DFT results

DFT (r2SCAN) gives PdFe5 in Cmmm, No. 65 a unscreened plasma energy of free electrons of 6.54 eV, a least unscreened plasma energy over polarisations of 6.42 eV, a plasmonic quality −ε1/ε2 at 633 nm of 0.32, a sunlight absorbed by an opaque piece of 35 %, a daylight through a 10 nm film of 27 % and a width of hyperbolic range of 0.00 eV.
DFT (r2SCAN) gives GaRu5Hf4 in P4/mmm, No. 123 a unscreened plasma energy of free electrons of 4.05 eV, a least unscreened plasma energy over polarisations of 3.09 eV, a lowest plasmon of 15.91 eV, a sunlight absorbed by an opaque piece of 49 %, a daylight through a 10 nm film of 22 % and a width of hyperbolic range of 0.00 eV.
DFT (r2SCAN) gives In2Zr5Ge2 in Cmce, No. 64 a unscreened plasma energy of free electrons of 2.39 eV, a least unscreened plasma energy over polarisations of 1.30 eV, a lowest plasmon of 15.81 eV, a sunlight absorbed by an opaque piece of 48 %, a daylight through a 10 nm film of 26 % and a width of hyperbolic range of 0.00 eV.
DFT (r2SCAN) gives ordered Mg1.5Zn3.5Cu in R-3m, No. 166 a unscreened plasma energy of free electrons of 5.41 eV, a least unscreened plasma energy over polarisations of 5.12 eV, a lowest plasmon of 12.00 eV, a plasmonic quality −ε1/ε2 at 633 nm of 0.97, a sunlight absorbed by an opaque piece of 24 % and a daylight through a 10 nm film of 17 %.
DFT (r2SCAN) predicts that Al5CuPdSr in Imm2, No. 44 has a unscreened plasma energy of free electrons of 5.23 eV, a least unscreened plasma energy over polarisations of 4.77 eV, a lowest plasmon of 14.19 eV, a sunlight absorbed by an opaque piece of 38 %, a daylight through a 10 nm film of 16 % and a width of hyperbolic range of 0.00 eV.
DFT (r2SCAN) predicts that CuNi4Fe in Pmmm, No. 47 has a unscreened plasma energy of free electrons of 6.17 eV, a least unscreened plasma energy over polarisations of 5.76 eV, a lowest plasmon of 11.41 eV, a plasmonic quality −ε1/ε2 at 633 nm of 0.40, a sunlight absorbed by an opaque piece of 31 % and a daylight through a 10 nm film of 19 %.
DFT (r2SCAN) predicts that Mg4La3Ca in Pmmm, No. 47 has a unscreened plasma energy of free electrons of 2.38 eV, a least unscreened plasma energy over polarisations of 1.99 eV, a lowest plasmon of 10.33 eV, a plasmonic quality −ε1/ε2 at 633 nm of 0.43, a sunlight absorbed by an opaque piece of 38 % and a daylight through a 10 nm film of 30 %.
DFT (r2SCAN) predicts that Co2La8Ca in C2/m, No. 12 has a unscreened plasma energy of free electrons of 1.99 eV, a least unscreened plasma energy over polarisations of 1.76 eV, a lowest plasmon of 10.56 eV, a plasmonic quality −ε1/ε2 at 633 nm of 0.26, a sunlight absorbed by an opaque piece of 38 % and a daylight through a 10 nm film of 22 %.
DFT (r2SCAN) predicts that Hf2BN in Cmcm has a unscreened plasma energy of free electrons of 4.30 eV, a least unscreened plasma energy over polarisations of 3.77 eV, a lowest plasmon of 20.21 eV, a plasmonic quality −ε1/ε2 at 633 nm of 0.29, a sunlight absorbed by an opaque piece of 43 % and a daylight through a 10 nm film of 32 %.
DFT (r2SCAN) gives GaPd3Mg2 in Cmmm, No. 65 a unscreened plasma energy of free electrons of 6.93 eV, a least unscreened plasma energy over polarisations of 6.70 eV, a lowest plasmon of 12.60 eV, a plasmonic quality −ε1/ε2 at 633 nm of 1.4, a sunlight absorbed by an opaque piece of 26 % and a daylight through a 10 nm film of 52 %.
DFT (r2SCAN) predicts that AlGa2Zr2 in Fdd2, No. 43 has a unscreened plasma energy of free electrons of 3.33 eV, a least unscreened plasma energy over polarisations of 2.66 eV, a lowest plasmon of 16.16 eV, a sunlight absorbed by an opaque piece of 47 %, a daylight through a 10 nm film of 25 % and a width of hyperbolic range of 0.00 eV.
DFT (r2SCAN) predicts that Al2TbSi2 in P-3m1, No. 164 has a unscreened plasma energy of free electrons of 4.71 eV, a least unscreened plasma energy over polarisations of 1.71 eV, a lowest plasmon of 15.57 eV, a sunlight absorbed by an opaque piece of 48 %, a daylight through a 10 nm film of 27 % and a width of hyperbolic range of 0.60 eV.
DFT (r2SCAN) predicts that InZnZr2 in P4/mmm, No. 123 has a unscreened plasma energy of free electrons of 3.67 eV, a least unscreened plasma energy over polarisations of 2.63 eV, a lowest plasmon of 14.49 eV, a sunlight absorbed by an opaque piece of 45 %, a daylight through a 10 nm film of 28 % and a width of hyperbolic range of 0.00 eV.
DFT (r2SCAN) gives IrMo2Ti3 in Cmmm, No. 65 a unscreened plasma energy of free electrons of 6.24 eV, a least unscreened plasma energy over polarisations of 5.60 eV, a lowest plasmon of 11.30 eV, a plasmonic quality −ε1/ε2 at 633 nm of 0.03, a sunlight absorbed by an opaque piece of 36 % and a daylight through a 10 nm film of 17 %.
DFT (r2SCAN) predicts that GaNbRh2 in I4/mmm, No. 139 has a unscreened plasma energy of free electrons of 3.32 eV, a least unscreened plasma energy over polarisations of 2.41 eV, a lowest plasmon of 14.64 eV, a sunlight absorbed by an opaque piece of 45 %, a daylight through a 10 nm film of 17 % and a width of hyperbolic range of 0.00 eV.
DFT (r2SCAN) gives ordered PdGe0.5Si0.5 in Pmn2_1, No. 31 a unscreened plasma energy of free electrons of 5.17 eV, a least unscreened plasma energy over polarisations of 4.74 eV, a lowest plasmon of 18.19 eV, a sunlight absorbed by an opaque piece of 43 %, a daylight through a 10 nm film of 23 % and a width of hyperbolic range of 0.00 eV.
DFT (r2SCAN) predicts that ordered YPt2Sn0.5Ge1.5 in P-4m2, No. 115 has a unscreened plasma energy of free electrons of 4.65 eV, a least unscreened plasma energy over polarisations of 4.54 eV, a lowest plasmon of 15.64 eV, a plasmonic quality −ε1/ε2 at 633 nm of 0.28, a sunlight absorbed by an opaque piece of 45 % and a daylight through a 10 nm film of 35 %.
DFT (r2SCAN) predicts that CrW2Nb in F-43m, No. 216 has a unscreened plasma energy of free electrons of 6.45 eV, a lowest plasmon of 15.77 eV, a sunlight absorbed by an opaque piece of 36 %, a daylight through a 10 nm film of 16 % and a mean interband ε2 from 800 to 2500 nm of 40.
DFT (r2SCAN) gives GaPdRh in I4mm, No. 107 a unscreened plasma energy of free electrons of 5.90 eV, a least unscreened plasma energy over polarisations of 5.56 eV, a lowest plasmon of 17.87 eV, a plasmonic quality −ε1/ε2 at 633 nm of 0.51, a sunlight absorbed by an opaque piece of 36 % and a daylight through a 10 nm film of 31 %.
DFT (r2SCAN) predicts that BaPt4Sn2 in I4/mcm has a unscreened plasma energy of free electrons of 4.18 eV, a least unscreened plasma energy over polarisations of 3.56 eV, a lowest plasmon of 11.25 eV, a sunlight absorbed by an opaque piece of 46 %, a daylight through a 10 nm film of 35 % and a width of hyperbolic range of 0.00 eV.
DFT (r2SCAN) predicts that Sc5NiRu4 in P4/mmm has a unscreened plasma energy of free electrons of 5.59 eV, a lowest plasmon of 11.46 eV, a sunlight absorbed by an opaque piece of 41 %, a daylight through a 10 nm film of 36 %, a width of hyperbolic range of 0.00 eV and a mean interband ε2 from 800 to 2500 nm of 21.
DFT (r2SCAN) gives Cu3La4O4S4 in I-42m, No. 121 a unscreened plasma energy of free electrons of 1.58 eV, a least unscreened plasma energy over polarisations of 0.86 eV, a lowest plasmon of 0.78 eV, a width of clear window above plasmon of 0.92 eV, a sunlight absorbed by an opaque piece of 80 % and a daylight through a 10 nm film of 87 %.
DFT (r2SCAN) gives Al2Cu2Ni in C2/c, No. 15 a unscreened plasma energy of free electrons of 6.11 eV, a least unscreened plasma energy over polarisations of 5.26 eV, a lowest plasmon of 17.10 eV, a sunlight absorbed by an opaque piece of 37 %, a daylight through a 10 nm film of 29 % and a width of hyperbolic range of 0.00 eV.
DFT (r2SCAN) gives Mg2AgAu in P4/mmm a unscreened plasma energy of free electrons of 8.28 eV, a least unscreened plasma energy over polarisations of 8.09 eV, a lowest plasmon of 7.95 eV, a plasmonic quality −ε1/ε2 at 633 nm of 1.1, a sunlight absorbed by an opaque piece of 16 % and a daylight through a 10 nm film of 22 %.
r²SCAN+rVV10 gives Bi3Nd5 in P6_3/mcm, No. 193 a unscreened plasma energy of free electrons of 2.73 eV, a least unscreened plasma energy over polarisations of 1.98 eV, a sunlight absorbed by an opaque piece of 56 %, a daylight through a 10 nm film of 37 % and a mean interband ε2 from 800 to 2500 nm of 14.
DFT (r2SCAN) predicts that Sn3Pd2RhYLa2 in Amm2, No. 38 has a unscreened plasma energy of free electrons of 2.78 eV, a least unscreened plasma energy over polarisations of 2.36 eV, a lowest plasmon of 13.30 eV, a sunlight absorbed by an opaque piece of 50 %, a daylight through a 10 nm film of 25 % and a width of hyperbolic range of 0.00 eV.
DFT (r2SCAN) predicts that Mo3B2 in Immm, No. 71 has a unscreened plasma energy of free electrons of 4.82 eV, a least unscreened plasma energy over polarisations of 4.29 eV, a sunlight absorbed by an opaque piece of 38 %, a daylight through a 10 nm film of 19 %, a width of hyperbolic range of 0.00 eV and a mean interband ε2 from 800 to 2500 nm of 48.
DFT (r2SCAN) gives Ir4RhSc5 in P4/mmm, No. 123 a unscreened plasma energy of free electrons of 3.46 eV, a least unscreened plasma energy over polarisations of 3.33 eV, a lowest plasmon of 11.69 eV, a plasmonic quality −ε1/ε2 at 633 nm of 0.78, a sunlight absorbed by an opaque piece of 38 % and a daylight through a 10 nm film of 42 %.
DFT (r2SCAN) gives Pd2NiTi in P4/mmm, No. 123 a unscreened plasma energy of free electrons of 2.62 eV, a lowest plasmon of 10.14 eV, a sunlight absorbed by an opaque piece of 36 %, a daylight through a 10 nm film of 8 %, a width of hyperbolic range of 0.00 eV and a mean interband ε2 from 800 to 2500 nm of 30.
DFT (r2SCAN) gives ordered Sr0.5Ca0.5Au2In in R-3m, No. 166 a unscreened plasma energy of free electrons of 6.23 eV, a least unscreened plasma energy over polarisations of 4.31 eV, a lowest plasmon of 10.32 eV, a plasmonic quality −ε1/ε2 at 633 nm of 1.6, a sunlight absorbed by an opaque piece of 28 % and a daylight through a 10 nm film of 49 %.
DFT (r2SCAN) gives AgPdBa2 in P4/mmm, No. 123 a unscreened plasma energy of free electrons of 3.98 eV, a least unscreened plasma energy over polarisations of 3.81 eV, a lowest plasmon of 1.13 eV, a width of clear window above plasmon of 0.00 eV, a sunlight absorbed by an opaque piece of 52 % and a daylight through a 10 nm film of 27 %.
DFT (r2SCAN) gives Sn2Ga3IrLa3 in P-62m, No. 189 a unscreened plasma energy of free electrons of 2.73 eV, a least unscreened plasma energy over polarisations of 2.49 eV, a lowest plasmon of 13.34 eV, a sunlight absorbed by an opaque piece of 47 %, a daylight through a 10 nm film of 22 % and a width of hyperbolic range of 0.00 eV.